[MEAM (force field)] Fe4Co3Ni [Cmmm, no. 65]: unit cell volume = 185.7 Å³, number of formula units Z = 2, volume per atom = 11.61 Å³
[r2SCAN] IrGa2 [Fm-3m, no. 225]: unit cell volume (Z = 4) = 203.3 Å³, volume per atom = 16.94 Å³
[MS1] lithium hydride (LiH) [R3m, no. 160]: unit cell volume (hexagonal axes, Z = 6) = 94.64 Å³
[r2SCAN] Cu2HgSiSeS2Te [Cm, no. 8]: unit cell volume (Z = 2) = 354.9 Å³
[r2SCAN] Ta3Mo13 [Pm-3m, no. 221]: unit cell volume = 255.7 Å³, number of formula units Z = 1
[r2SCAN] Cs2AlClF4 [I4/mcm, no. 140]: unit cell volume = 945.6 Å³, number of formula units Z = 4, volume per atom = 29.55 Å³
[rVV10] CoPd5I2 [I4/mmm, no. 139]: unit cell volume (16 atoms) = 332.7 Å³
[r2SCAN+D3(BJ)] Cs2AuAs [Cmcm]: unit cell volume (16 atoms) = 573.7 Å³, volume per atom = 35.86 Å³
[PBE] HoNiSn [Pnma, no. 62]: unit cell volume (12 atoms) = 241.9 Å³, volume per atom = 20.16 Å³
[HSE06+D3(BJ)] VWMo2S6Se2 [P1, no. 1]: unit cell volume = 201.4 Å³, number of formula units Z = 1
[r2SCAN] Cu2Ag [I4/mmm, no. 139]: unit cell volume = 241.4 Å³, number of formula units Z = 6
[PBEsol+SOC] BaSrZr2O6 [P4/mmm, no. 123]: unit cell volume = 143.8 Å³, number of atoms in the cell = 10
[PBEsol] W7Ru [C2/m, no. 12]: unit cell volume (16 atoms) = 247.1 Å³
[r2SCAN] Nb3Se5Cl7 [P21/m, no. 11]: unit cell volume (Z = 2) = 808.8 Å³, volume per atom = 26.96 Å³
[r2SCAN+rVV10] RuSiO6 [P-1, no. 2]: unit cell volume = 457.0 Å³, number of atoms in the cell = 32
[GFN1-xTB (tight binding)] GeSi7 [Cm, no. 8]: unit cell volume = 356.8 Å³, number of formula units Z = 2, volume per atom = 22.30 Å³